Simulation summary

trigonal MoTe4V [P-3m1] was studied in PBEsol+DMFT, where its largest lasting moment of a d shell in the paramagnet equals 0.781 μB, its largest instantaneous moment of a d shell equals 2.012 μB and its mass enhancement of the quasiparticles equals 1.746.

Within PBEsol + SOC, NiAs-type ScTe is found to have a root mean square Fermi speed of 0.35 ×10⁶ m/s, a coupling weighted logarithmic mean phonon energy of 13 meV, a coupling weighted root mean square phonon energy of 17 meV, a lambda times mean square phonon energy of 110 meV², a phonon energy below which half of lambda lies of 13 meV and a highest phonon energy of 29 meV.

Within r2SCAN+rVV10, monoclinic AuInMgSe2 [P21/m] is found to have a volume of 23 Å³ per atom.

triclinic C7H14MnO12 [P-1] was studied in r2SCAN+U+rVV10, where its Curie Weiss temperature equals -8.2 K.

Within DFT-r2SCAN, the 193Ir Mössbauer spectrum of Mg2IrIn [P4/mmm] is found to have an isomer shift against Ir metal (Ir) of -0.20 mm/s.

tetragonal S3Sr [P-421m] was studied in optB88-vdW, where its formation energy equals -1.3 eV per atom.

tetragonal As2BrLa3O7 [P42/mnm] was studied in DFT-r2SCAN, where its energy above hull equals 0.0 meV/atom, its cohesive energy equals 5.81 eV/atom and its density equals 5.25 g/cm³.

triclinic AuO6V2 [P-1] was studied in DFT-HSE06, where its sizes of the largest moments within atomic spheres (Au) equals 0.45 μB.

Within DFT-r2SCAN, zincblende CSi (remark: signs depend on the cell's orientation) is found to have a piezoelectric strain coefficient (d14) of -0.4 pC/N.

Lanthanum substituting for strontium in monoclinic F7SrTa [P21/m] was studied in r2SCAN with HSE06 band edges (remark: further charges may be stable; Its formation energy is below zero at every Fermi level, so either the crystal takes up this defect in bulk, or a competing phase that would limit it isn't listed), where its transition level above valence band (+1/0) equals 6.02 eV and its transition level below conduction band (+1/0) equals 1.83 eV.

orthorhombic Ca3InPt2 [Immm] was studied in DFT-r2SCAN, where its unscreened plasma energy of free electrons equals 4.41 eV, its least unscreened plasma energy over polarisations equals 3.54 eV, its lowest plasmon equals 10.20 eV, its plasmonic quality −ε1/ε2 at 633 nm equals 0.21, its sunlight absorbed by an opaque piece equals 43 % and its daylight through a 10 nm film equals 39 %.

Within DFT-HSE06, a neutral aluminum-site vacancy (site 2 of 6) in monoclinic Al6As5Sb [Pm] (24 atoms per supercell) (remark: doubtful) is found to have a theoretical widest gap near the Fermi level of 1.131 eV, a net spin moment of the cell of 0.250 μB and a largest spin moment on one atom of 0.094 μB.

Within r2SCAN+U+rVV10, monoclinic C4H12N2O6V2 [P21/c] is found to have an electrons per atom (filled shells, C 2p) of 2.9, a band centre from the valence band top (filled shells, C 2p) of -4.64 eV, an electrons per atom (filled shells, O 2p) of 4.8 and a band centre from the valence band top (filled shells, O 2p) of -1.76 eV.

CaNi2O4 [P2/c] was studied in DFT-HSE06, where its electronic permittivity equals 5.25, its refractive index equals 2.29, its birefringence equals 0.583, its reflectance below the gap equals 0.154 and its electronic polarisability equals 10.9 Å³ per formula unit.

Within DFT-r2SCAN, Na6HCl5 [C2/m] is found to have a volume of 21 Å³ per atom.

TbPt2Sn [P63/mmc] was studied in DFT-r2SCAN, where its electrons per atom (filled shells, Tb 5d) equals 2.1, its band centre from the Fermi level (filled shells, Tb 5d) equals -2.91 eV, its electrons per atom (filled shells, Pt 5d) equals 9.0, its band centre from the Fermi level (filled shells, Pt 5d) equals -3.39 eV, its electrons per atom (filled shells, Sn 5s) equals 1.4 and its band centre from the Fermi level (filled shells, Sn 5s) equals -8.19 eV.

orthorhombic GaHf2Zn3 [Pmm2] was studied in DFT-r2SCAN, where its reflectance (450 nm) equals 43 %, its reflectance (550 nm) equals 48 %, its reflectance (633 nm) equals 49 % and its reflectance (650 nm) equals 49 %.

Phosphorus substituting for sulfur in orthorhombic AsCoS [Pmn21] was studied in r2SCAN with HSE06 band edges, where its transition level above valence band (0/-1) equals 0.01 eV and its transition level below conduction band (0/-1) equals 0.80 eV.

monoclinic Ag5Y [C2/m] was studied in SevenNet-0 (machine-learned potential), where its bulk modulus equals 73 GPa.

monoclinic BCuF5 [C2/c] was studied in r2SCAN shifted to the HSE06 gap, where its refractive index at 589 nm (perpendicular to the bc plane) equals 1.36, its refractive index at 589 nm (along b) equals 1.38 and its refractive index at 589 nm (along c) equals 1.45.

tetragonal Ga4GeSb2Se (102) [I-42m] was studied in r2SCAN+rVV10, where its surface ionization energy equals 4.9 eV.

the interface between WNi4 and Si(100) was studied in r2SCAN with HSE06 band edges (remark: this method failed its lab check), where its electron barrier equals 0.56 eV and its hole barrier equals 0.55 eV.

Lithium substituting for strontium in orthorhombic F4MgSr [Cmc21] was studied in DFT-HSE06 (remark: further charges may be stable), where its transition level above valence band (+1/0) equals 0.87 eV, its transition level below conduction band (+1/0) equals 8.25 eV, its transition level above valence band (0/-1) equals 1.21 eV and its transition level below conduction band (0/-1) equals 7.91 eV.

Within r2SCAN+rVV10, TlAg2TcBr8 [P-1] is found to have a formation energy of -0.5 eV per atom.

monoclinic Cl6IOs [C2/m] was studied in r2SCAN+rVV10, where its electrons per atom (filled shells, Os 5d) equals 5.8, its band centre from the valence band top (filled shells, Os 5d) equals -4.00 eV, its electrons per atom (filled shells, I 5p) equals 4.7, its band centre from the valence band top (filled shells, I 5p) equals -1.52 eV, its electrons per atom (filled shells, Cl 3p) equals 5.3 and its band centre from the valence band top (filled shells, Cl 3p) equals -2.91 eV.

Within DFT-r2SCAN, hexagonal CoMn2Si3 [P63/mcm] is found to have a formation energy of -0.2 eV per atom.

monoclinic ClF6O2Sb [P2/c] was studied in r2SCAN+rVV10, where its electron mass (at 10° from a) equals 1.4 m_e and its electron mass (at 10° from the normal to the ab plane) equals 8.3 m_e.

Within r2SCAN+rVV10 and r2SCAN, orthorhombic ClISn [Pnma] is found to have an electron Frohlich coupling of 3.21, an electron polaron binding of 57 meV and a mean longitudinal polar phonon of 17 meV.

monoclinic Am2BIN2 [P21/m] was studied in DFT-r2SCAN, where its nearest neighbours (B–N) equals 1.34 Å, its nearest neighbours (Am–N) equals 2.42 Å and its nearest neighbours (Am–I) equals 3.39 Å.

Within r2SCAN+rVV10, orthorhombic Cl2F2Pu [Cmmm] is found to have a theoretical least direct gap of 1.48 eV and a theoretical band gap with spin-orbit coupling of 1.29 eV.

Within DFT-r2SCAN, Al4SiO8 [C2/m] (at 300 K) is found to have a lattice thermal conductivity within one 100 nm grain (a) of 9.5 W/(m K), a lattice thermal conductivity within one 100 nm grain (b) of 28 W/(m K) and a lattice thermal conductivity within one 100 nm grain (c) of 12 W/(m K).

triclinic CrIn2O6Zn [P1] was studied in r2SCAN+U, where its site moments (Cr) equals 1.70 μB.